At the hybrid DFT (HSE06) level, WNb$_{3}$S$_{6}$ in R3, No. 146 (remark: doubtful: the average over energy may be far from the value at the Fermi level itself, and can even change the other way) shows a DOS near E$_{F}$ (about ±0.2 eV) of 0.462 states/eV per atom.

According to DFT (LDA), Zr$_{2}$As in I4/mmm, No. 139 (uniaxially strained by -2% along [001]) has a DOS near E$_{F}$ (about ±0.2 eV) of 0.621 states/eV per atom.

At the hybrid DFT (HSE06) level, PbZr in Cmcm, No. 63 shows a DOS near E$_{F}$ (about ±0.2 eV) of 0.412 states/eV per atom and an average Fermi velocity of 3.695 10⁵ m/s.

At the DFT-PBEsol level, Al$_{2}$NiCo in Pmma, No. 51 (at the lattice parameters of RhNiAl$_{2}$) shows a DOS near E$_{F}$ (about ±0.2 eV) of 0.644 states/eV per atom.

According to WC, Mg2InN in P63/mmc has a DOS near E$_{F}$ (about ±0.2 eV) of 0.273 states/eV per atom.

According to M06-SX, PtMoNb$_{2}$ in P4/mmm, No. 123 has a DOS near E$_{F}$ (about ±0.2 eV) of 0.598 states/eV per atom and an average Fermi velocity of 5.876 10⁵ m/s.

According to hybrid DFT (HSE06), NiWSi(001) in Pnma, No. 62 (6.9 Å thick film) has a DOS near E$_{F}$ (about ±0.2 eV) of 0.370 states/eV per atom.

At the DFT (r2SCAN) level, a (110) surface slab of CuCo$_{4}$ (slab thickness ca. 12 Å, Miller indices {210} in the underlying cubic lattice, Ru substitution at the outermost Co positions) shows a DOS near E$_{F}$ (about ±0.2 eV) of 0.720 states/eV per atom, a spin polarization around the Fermi energy of -60.34 % and a largest on-site spin moment of 2.049 μB.

At the DFT-PBEsol level, PdNiZr$_{4}$P$_{2}$ in Pm, No. 6 shows a DOS near E$_{F}$ (about ±0.2 eV) of 0.725 states/eV per atom.

At the SOGGA level, SnC in Imm2, No. 44 shows a DOS near E$_{F}$ (about ±0.2 eV) of 0.236 states/eV per atom.

According to r2SCAN+rVV10, a free-standing 2D crystal of SnNi$_{2}$Te$_{2}$ has a DOS near E$_{F}$ (about ±0.2 eV) of 0.500 states/eV per atom.

At the DFT-PBEsol level, YGe$_{3}$ in Cmcm, No. 63 ((100)-plane biaxial strain: +2%, cell clamped out of plane) shows a DOS near E$_{F}$ (about ±0.2 eV) of 0.326 states/eV per atom, a strain energy of 9.477 meV atom⁻¹ and a ⟨σ$_{∥}$⟩ (tension positive) of 3.606 GPa.